DFT results

According to DFT (r2SCAN), tetragonal BeZn3Te4 in P-4m2, tetragonal (+1.2% biaxial strain in the (100) plane) has a lattice constant c of 12.20 Å, a volumetric mass density of 5.402 g cm⁻³, an average nearest-neighbor distance ⟨d_NN⟩ of 2.594 Å, a minimum first-shell distance around Te of 2.507 Å, a longest center-to-vertex distance in the Te coordination polyhedron of 2.658 Å and a strain along the (100) plane normal of -0.725 %.

According to r²SCAN+U, rhombohedral CaVO2 in R-3m, rhombohedral has a second-order elastic constant C11 of 274 GPa, a second-order elastic constant C12 of 80.9 GPa, a second-order elastic constant C13 of 92.5 GPa, a second-order elastic constant C33 of 251 GPa, a second-order elastic constant C44 of 116 GPa and a second-order elastic constant C14 of 27.7 GPa.

According to DFT (r2SCAN), trigonal Co2Ir in P-3m1, trigonal has a B_0 of 238 GPa.

According to EAM (force field), a (101) slab of tetragonal Ag4Al3 in I4/mmm, tetragonal (8.5 Å film) has a surface energy σ of 1.10 J/m².